First-principles data

We ran r2SCAN on MgPdY<sub>4</sub>Zn<sub>2</sub> in R-3m, #166 and found that its imaginary dielectric function ε<sub>2</sub> (interband only) at 3 eV is 9.2 and its imaginary dielectric function ε<sub>2</sub> (interband only) at 5 eV is 7.0.
We ran r2SCAN on AgGaZr<sub>2</sub> in Fm-3m, #225 and found that its imaginary dielectric function ε<sub>2</sub> (interband only) at 3 eV is 12 and its imaginary dielectric function ε<sub>2</sub> (interband only) at 5 eV is 7.7.
When GeNi<sub>8</sub>Sc<sub>3</sub> in R3m, #160 is calculated with r2SCAN, the imaginary dielectric function ε<sub>2</sub> (interband only) at 3 eV is 14 and the imaginary dielectric function ε<sub>2</sub> (interband only) at 5 eV is 8.7.
When BRu<sub>6</sub>Zr<sub>2</sub> in Fm-3m, #225 is calculated with r2SCAN, the imaginary dielectric function ε<sub>2</sub> (interband only) at 3 eV is 24 and the imaginary dielectric function ε<sub>2</sub> (interband only) at 5 eV is 12.
We ran r2SCAN+rVV10 on Ba<sub>4</sub>O<sub>2</sub>Rh in Cmcm, #63 and found that its imaginary dielectric function ε<sub>2</sub> (interband only) at 0.5 eV is 2.7, its imaginary dielectric function ε<sub>2</sub> (interband only) at 0.75 eV is 5.7, its imaginary dielectric function ε<sub>2</sub> (interband only) at 1 eV is 3.6, its imaginary dielectric function ε<sub>2</sub> (interband only) at 1.25 eV is 5.6, its imaginary dielectric function ε<sub>2</sub> (interband only) at 1.5 eV is 8.4 and its imaginary dielectric function ε<sub>2</sub> (interband only) at 2 eV is 15.
When Al<sub>3</sub>Ge<sub>2</sub>NiZr<sub>3</sub> in P-62m, #189 is calculated with r2SCAN, the imaginary dielectric function ε<sub>2</sub> (interband only) at 3 eV is 19 and the imaginary dielectric function ε<sub>2</sub> (interband only) at 5 eV is 14.
When Fe3CeB2 in Cmmm is calculated with r2SCAN, the imaginary dielectric function ε<sub>2</sub> (interband only) at 0.5 eV is 52, the imaginary dielectric function ε<sub>2</sub> (interband only) at 0.75 eV is 43, the imaginary dielectric function ε<sub>2</sub> (interband only) at 1 eV is 36, the imaginary dielectric function ε<sub>2</sub> (interband only) at 1.25 eV is 38, the imaginary dielectric function ε<sub>2</sub> (interband only) at 1.5 eV is 32 and the imaginary dielectric function ε<sub>2</sub> (interband only) at 2 eV is 23.
When Au<sub>2</sub>Sc<sub>3</sub>Sn<sub>3</sub> in P-62m, #189 is calculated with r2SCAN, the imaginary dielectric function ε<sub>2</sub> (interband only) at 3 eV is 15 and the imaginary dielectric function ε<sub>2</sub> (interband only) at 5 eV is 7.5.
We ran r2SCAN on B2 BeNi and found that its imaginary dielectric function ε<sub>2</sub> (interband only) at 0.5 eV is 34, its imaginary dielectric function ε<sub>2</sub> (interband only) at 0.75 eV is 25, its imaginary dielectric function ε<sub>2</sub> (interband only) at 1 eV is 20, its imaginary dielectric function ε<sub>2</sub> (interband only) at 1.25 eV is 18, its imaginary dielectric function ε<sub>2</sub> (interband only) at 1.5 eV is 17 and its imaginary dielectric function ε<sub>2</sub> (interband only) at 2 eV is 17.
When AlN<sub>2</sub>SnTi<sub>4</sub> in P-6m2, #187 is calculated with r2SCAN, the imaginary dielectric function ε<sub>2</sub> (interband only) at 0.5 eV is 49, the imaginary dielectric function ε<sub>2</sub> (interband only) at 0.75 eV is 43, the imaginary dielectric function ε<sub>2</sub> (interband only) at 1 eV is 36, the imaginary dielectric function ε<sub>2</sub> (interband only) at 1.25 eV is 22, the imaginary dielectric function ε<sub>2</sub> (interband only) at 1.5 eV is 20 and the imaginary dielectric function ε<sub>2</sub> (interband only) at 2 eV is 21.
We ran r2SCAN on CoPd<sub>3</sub> in I4/mmm, #139 and found that its imaginary dielectric function ε<sub>2</sub> (interband only) at 0.5 eV is 73, its imaginary dielectric function ε<sub>2</sub> (interband only) at 0.75 eV is 59, its imaginary dielectric function ε<sub>2</sub> (interband only) at 1 eV is 46, its imaginary dielectric function ε<sub>2</sub> (interband only) at 1.25 eV is 38, its imaginary dielectric function ε<sub>2</sub> (interband only) at 1.5 eV is 32 and its imaginary dielectric function ε<sub>2</sub> (interband only) at 2 eV is 23.
When Hf<sub>4</sub>NSe<sub>5</sub> in C2/m, #12 is calculated with r2SCAN, the imaginary dielectric function ε<sub>2</sub> (interband only) at 3 eV is 8.7 and the imaginary dielectric function ε<sub>2</sub> (interband only) at 5 eV is 7.4.
When AgPd<sub>4</sub>Se<sub>8</sub> in F-43m, #216 is calculated with r2SCAN, the imaginary dielectric function ε<sub>2</sub> (interband only) at 0.5 eV is 7.5, the imaginary dielectric function ε<sub>2</sub> (interband only) at 0.75 eV is 4.9, the imaginary dielectric function ε<sub>2</sub> (interband only) at 1 eV is 16, the imaginary dielectric function ε<sub>2</sub> (interband only) at 1.25 eV is 26, the imaginary dielectric function ε<sub>2</sub> (interband only) at 1.5 eV is 19 and the imaginary dielectric function ε<sub>2</sub> (interband only) at 2 eV is 21.
We ran r2SCAN on Ag<sub>3</sub>Pd<sub>4</sub>Zn in I4/mmm, #139 and found that its imaginary dielectric function ε<sub>2</sub> (interband only) at 3 eV is 8.9 and its imaginary dielectric function ε<sub>2</sub> (interband only) at 5 eV is 4.4.
We ran r2SCAN on CCaSi<sub>2</sub>W<sub>2</sub> in P4/mmm, #123 and found that its imaginary dielectric function ε<sub>2</sub> (interband only) at 3 eV is 13 and its imaginary dielectric function ε<sub>2</sub> (interband only) at 5 eV is 9.7.
We ran r2SCAN on Er3Ni6Al2 in Im-3m and found that its imaginary dielectric function ε<sub>2</sub> (interband only) at 0.5 eV is 87, its imaginary dielectric function ε<sub>2</sub> (interband only) at 0.75 eV is 65, its imaginary dielectric function ε<sub>2</sub> (interband only) at 1 eV is 36, its imaginary dielectric function ε<sub>2</sub> (interband only) at 1.25 eV is 25, its imaginary dielectric function ε<sub>2</sub> (interband only) at 1.5 eV is 24 and its imaginary dielectric function ε<sub>2</sub> (interband only) at 2 eV is 31.
We ran r2SCAN on MoTa<sub>3</sub>Zr<sub>2</sub> in R-3m, #166 and found that its imaginary dielectric function ε<sub>2</sub> (interband only) at 3 eV is 19 and its imaginary dielectric function ε<sub>2</sub> (interband only) at 5 eV is 11.
We ran r2SCAN on Sn<sub>2</sub>V<sub>3</sub>W<sub>3</sub> in R32, #155 and found that its imaginary dielectric function ε<sub>2</sub> (interband only) at 0.5 eV is 49, its imaginary dielectric function ε<sub>2</sub> (interband only) at 0.75 eV is 45, its imaginary dielectric function ε<sub>2</sub> (interband only) at 1 eV is 36, its imaginary dielectric function ε<sub>2</sub> (interband only) at 1.25 eV is 37, its imaginary dielectric function ε<sub>2</sub> (interband only) at 1.5 eV is 37 and its imaginary dielectric function ε<sub>2</sub> (interband only) at 2 eV is 32.
We ran r2SCAN on ordered ScIn<sub>0.5</sub>Al<sub>0.5</sub> in I4/mmm, #139 and found that its imaginary dielectric function ε<sub>2</sub> (interband only) at 0.5 eV is 41, its imaginary dielectric function ε<sub>2</sub> (interband only) at 0.75 eV is 28, its imaginary dielectric function ε<sub>2</sub> (interband only) at 1 eV is 25, its imaginary dielectric function ε<sub>2</sub> (interband only) at 1.25 eV is 16, its imaginary dielectric function ε<sub>2</sub> (interband only) at 1.5 eV is 16 and its imaginary dielectric function ε<sub>2</sub> (interband only) at 2 eV is 17.
We ran r2SCAN on Al<sub>4</sub>Rh<sub>5</sub>Ta in P4/mmm, #123 and found that its imaginary dielectric function ε<sub>2</sub> (interband only) at 0.5 eV is 35, its imaginary dielectric function ε<sub>2</sub> (interband only) at 0.75 eV is 22, its imaginary dielectric function ε<sub>2</sub> (interband only) at 1 eV is 25, its imaginary dielectric function ε<sub>2</sub> (interband only) at 1.25 eV is 29, its imaginary dielectric function ε<sub>2</sub> (interband only) at 1.5 eV is 29 and its imaginary dielectric function ε<sub>2</sub> (interband only) at 2 eV is 16.
When Mo<sub>4</sub>Nb<sub>3</sub>W in P4/mmm, #123 is calculated with r2SCAN, the imaginary dielectric function ε<sub>2</sub> (interband only) at 0.5 eV is 26, the imaginary dielectric function ε<sub>2</sub> (interband only) at 0.75 eV is 31, the imaginary dielectric function ε<sub>2</sub> (interband only) at 1 eV is 31, the imaginary dielectric function ε<sub>2</sub> (interband only) at 1.25 eV is 32, the imaginary dielectric function ε<sub>2</sub> (interband only) at 1.5 eV is 33 and the imaginary dielectric function ε<sub>2</sub> (interband only) at 2 eV is 20.
When Ag<sub>2</sub>GaZn<sub>5</sub> in I4mm, #107 is calculated with r2SCAN, the imaginary dielectric function ε<sub>2</sub> (interband only) at 3 eV is 9.6 and the imaginary dielectric function ε<sub>2</sub> (interband only) at 5 eV is 2.0.
When Ag<sub>6</sub>MgY<sub>5</sub> in Immm, #71 is calculated with r2SCAN, the imaginary dielectric function ε<sub>2</sub> (interband only) at 3 eV is 6.9 and the imaginary dielectric function ε<sub>2</sub> (interband only) at 5 eV is 5.3.
When AsCe in Fm-3m, #225 is calculated with r2SCAN+rVV10, the imaginary dielectric function ε<sub>2</sub> (interband only) at 0.5 eV is 9.8, the imaginary dielectric function ε<sub>2</sub> (interband only) at 0.75 eV is 4.0, the imaginary dielectric function ε<sub>2</sub> (interband only) at 1 eV is 2.8, the imaginary dielectric function ε<sub>2</sub> (interband only) at 1.25 eV is 6.3, the imaginary dielectric function ε<sub>2</sub> (interband only) at 1.5 eV is 8.5 and the imaginary dielectric function ε<sub>2</sub> (interband only) at 2 eV is 9.5.